DFT results

KHfNbN3 (space group P4/nmm) | r2SCAN | formation energy from the elements -1.2 eV atom⁻¹
ordered In0.4Al0.6P0.8As0.2 (space group Imm2) | LMBJ | calculated energy gap 2.2 eV
AuTc(PO4)2 (space group P-1) | r2SCAN | energy above the convex hull 62 meV/atom | atomization energy per atom 5.02 eV atom⁻¹ | density ρ 5.17 g/cm3 | E_form (SOC) -1.757 eV atom⁻¹
LiIn2S3Br (space group R-3m) | r2SCAN | S quadrupolar coupling magnitude 7.77 MHz | highest nuclear quadrupole resonance frequency of sulfur 3.90 MHz | principal component of the electric field gradient at the bromine site 3.34 ×10²¹ V/m² | EFG asymmetry parameter η at the Br site 0.00 | Br quadrupolar coupling magnitude 25.0 MHz | highest nuclear quadrupole resonance frequency of bromine 12.5 MHz
Fe0.75Ga1.25O3 (space group R-3c), randomly mixed alloy | r²SCAN+U | mean abs. μ_spin in Fe spheres 3.93 μB | mean abs. μ_spin in O spheres 0.08 μB
La2Pd3CuZn4 (space group P-4m2) | r2SCAN | unscreened Drude ħω_p 4.82 eV | lowest principal unscreened plasma frequency 3.96 eV | lowest plasmon energy ħω_pl 11.20 eV | Q_LSP (−ε′/ε″) at 633 nm 0.56 | solar absorptance αs (opaque) 33 % | light transmittance τv of a 10 nm layer 32 %
In6GaP6Sb (space group R3m) | PET-OMAD-S (machine-learned potential) | formation energy from the elements -0.2 eV atom⁻¹
KNiAsO4 (space group R-3) | r²SCAN+U | hole effective mass mh* in the (001) plane 8.2 m₀
Mg8Ag2Au (space group C2/m) | r2SCAN | elastic tensor component C44 38.1 GPa | elastic tensor component C66 23.4 GPa | elastic tensor component C15 -10.6 GPa | elastic tensor component C25 -0.9 GPa
NiCu2Al6 (space group Immm) | r2SCAN | atomic volume 15 Å3/atom
Mn3Rh (space group Cmcm) | r2SCAN | net magnetic moment μ 1.1 μB/atom
GaCrMoO6 (space group P4_2nm) | r²SCAN+U and HSE06 | high-frequency dielectric constant ε∞ 5.91 | ε_ionic 20.7 | refraction index 2.43 | optical birefringence 0.123 | sub-bandgap reflectance 0.174 | electronic dipole polarizability 13.8 Å³ per formula unit